With PBEsol, we obtain for TiMg (Cmme) a bulk modulus of 66 GPa.
With r2SCAN+U, we obtain for LaMnO4 (P21/c) a mean on site force constant (La) of 154 N/m, a mean on site force constant (Mn) of 678 N/m and a mean on site force constant (O) of 219 N/m.
With r2SCAN with HSE06 band edges, we obtain for O_F in Ti4Ba2O9F2 (C2/m) (remark: further charges may be stable) an emission width at 300 K (electron capture at charge 0) of 0.71 eV.
With r2SCAN+rVV10, we obtain for ULa2Ca3P6 (C2/m) a mean Bader basin volume (Ca) of 14.2 Å³, a mean Bader basin volume (La) of 21.7 Å³, a mean Bader basin volume (U) of 19.4 Å³ and a mean Bader basin volume (P) of 32.6 Å³.
Calculations on ZrCuSiAs-type ZnLaAsO (temperature: 300) with r2SCAN yield a lattice thermal conductivity in its best direction at 300 K by the Boltzmann equation in r2SCAN of 7.65 W/(m K), a mean lattice thermal conductivity with one isotope of each element at 300 K by the Boltzmann equation in r2SCAN of 6.21 W/(m K), a share of the heat-carrying phonons' scattering that is by four-phonon collisions at 300 K by the Boltzmann equation in r2SCAN of 7.0 %, a free path beyond which half of the heat is carried at 300 K by the Boltzmann equation in r2SCAN of 21.9 nm, a lattice thermal conductivity along a at 300 K by the Boltzmann equation in r2SCAN of 7.65 W/(m K) and a lattice thermal conductivity along b at 300 K by the Boltzmann equation in r2SCAN of 7.65 W/(m K).
With r2SCAN, we obtain for Cu2NbTiGe4 (P4mm) a colour CIELAB (L*) of 79, a colour CIELAB (a*) of 0.00, a colour CIELAB (b*) of 1 and a colour CIELAB (C*) of 1.
With r2SCAN, we obtain for La_Nb in NbKO3 (Pm) (1/6 substitution) a net spin moment of the cell of 2 μB and a largest spin moment on one atom of 0.766 μB.
With HSE06, we obtain for Mg vacancy in Mg3Al14O24 (Cm) (site 2a at 0.51 0 0.76) (remark: further charges may be stable) a transition level below conduction band (+2/+1) of 5.94 eV, a transition level above valence band (+1/-1) of 1.01 eV, a transition level below conduction band (+1/-1) of 5.43 eV, a transition level above valence band (-1/-2) of 1.12 eV and a transition level below conduction band (-1/-2) of 5.31 eV.
With GFN1-xTB (tight binding), we obtain for Ge4Si5C3 (P3m1) (under biaxial strain of -0.8% in the (0001) plane) a density of states within about 0.4 eV of the Fermi level of 0.141 states/eV per atom, an energy relative to the unstrained cell of 1.343 meV/atom and a mean in-plane stress, positive in tension of -1.468 GPa.
Calculations on SrMgN (Cmcm) with r2SCAN+rVV10 yield a reflectance (450 nm) of 16 %, a reflectance (550 nm) of 14 %, a reflectance (633 nm) of 3 % and a reflectance (650 nm) of 4 %.
With r2SCAN+rVV10, we obtain for AmAuRaSe3 (Cmcm) a nearest neighbours (Au–Se) of 2.60 Å, a nearest neighbours (Am–Se) of 2.90 Å and a nearest neighbours (Ra–Se) of 3.33 Å.
Calculations on In3Sc2YSe6 (C2/m) with r2SCAN+rVV10 yield a volume of 26 Å³ per atom.
Calculations on Hg5SeTe4 (Cm) with PBEsol+D3 (remark: doubtful: it includes the strain energy of another functional's geometry) yield a formation energy of 0.0 eV per atom.
Calculations on Al7NiLa2 (I4_1md) with r2SCAN yield a shear modulus of 52.8 GPa, a Young's modulus of 130 GPa, a Poisson ratio of 0.23, a density of 4.33 g/cm³, a hydrostatic bulk modulus of 81.1 GPa and a universal anisotropy index of 0.37.
Calculations on PbCaSr2Br8 (P2/m) with r2SCAN+rVV10 yield an energy above hull of 42 meV/atom, a cohesive energy of 3.76 eV/atom, a density of 4.13 g/cm³ and a formation energy with spin-orbit coupling of -1.981 eV/atom.
With HSE06, we obtain for YLiKCl5 (C2/c) a calculated band gap of 6.3 eV.